Calculations on magnesium titanate (space group Cm, no. 8) with DFT (PBEsol) yield a cell volume V (20 atoms) of 195.9 Å³.

Calculations on Ni8Li3ZnGe4 (space group I4/mmm, no. 139) with DFT (r2SCAN) yield a unit cell volume of 375.5 Å³ and a number of formula units Z of 2.

With r2SCAN+rVV10, we obtain for SnGe2ZnO4 (space group Pm, no. 6) a conventional cell volume (8 atoms) of 125.8 Å³ and a volume per atom of 15.73 Å³.

With MACE-MPA-0 (machine-learned potential), we obtain for Ga2AlP2As (space group I-4m2, no. 119) a unit cell volume (12 atoms) of 260.6 Å³ and a volume per atom of 21.71 Å³.

Calculations on Au5AgAl (space group P4/mmm, no. 123) with DFT (r2SCAN) yield a unit cell volume (7 atoms) of 125.1 Å³.

With DFT (PBEsol), we obtain for SrAu2AgAl2 (space group C2/m, no. 12) a volume of the conventional unit cell (12 atoms) of 248.0 Å³.

Calculations on silver tetrabromomercurate (space group Fmm2, no. 42) with hybrid DFT (HSE06) yield a conventional cell volume of 964.0 Å³ and a number of formula units Z of 4.

With PET-MAD-S 1.6 (machine-learned potential), we obtain for ZrRhPdAg (space group Pmmm, no. 47) a unit cell volume (4 atoms) of 65.39 Å³.

With Stillinger-Weber (force field), we obtain for Cd2Hg2SeTe3 (space group Pm) a cell volume V (8 atoms) of 258.7 Å³.

Calculations on hcp Cu (space group P63/mmc) with DFT (PBEsol) yield a unit cell volume (2 atoms) of 22.94 Å³.

With DFT (r2SCAN), we obtain for Sc3Rh2Si2 (space group Pbcm, no. 57) a unit cell volume of 492.0 Å³ and a number of atoms in the cell of 28.

With hybrid DFT (HSE06), we obtain for cubic distrontium silicide a unit cell volume of 444.0 Å³, a number of atoms in the cell of 12 and a volume per atom of 37.00 Å³.